According to r2SCAN+rVV10, amorphous Ge33In11Te56 (remark: a learned potential made the glass) has a specific mass of 5.61 g/cm3.